Simulation summary

Mg2Pd9Au [P4/mmm] was studied in DFT (r2SCAN), where its absorption of a small sphere in water (400 to 700 nm) equals 19 μm²/μm³ and its absorption of a small sphere in water (700 to 1350 nm) equals 4.2 μm²/μm³.
Within DFT (r2SCAN), Sc6RhTe2 [P-62m] is found to have an absorption of a small sphere in water (400 to 700 nm) of 19 μm²/μm³ and an absorption of a small sphere in water (700 to 1350 nm) of 6.1 μm²/μm³.
AuLa₄GeN [Cmcm, No. 63] was studied in DFT (r2SCAN), where its absorption of a small sphere in water (400 to 700 nm) equals 19 μm²/μm³ and its absorption of a small sphere in water (700 to 1350 nm) equals 5.6 μm²/μm³.
In₂YCa [Fm3̄m, No. 225] was studied in DFT (r2SCAN), where its absorption of a small sphere in water (400 to 700 nm) equals 14 μm²/μm³ and its absorption of a small sphere in water (700 to 1350 nm) equals 6.8 μm²/μm³.